[r2SCAN] AlCu2Ti (P2/m, No. 10): cell volume V = 55.74 Å³, number of formula units Z = 1
[PBE+D3(BJ)] 1T-HfSe2 (P-3m1): cell volume = 72.63 Å³, number of formula units Z = 1
[r²SCAN+rVV10] C19H11BrN2O3 (P-1, No. 2): volume of the unit cell = 797.0 Å³, number of atoms in the cell = 72
[PBE] hexagonal gadolinium trichloride: unit cell volume (Z = 2) = 200.9 Å³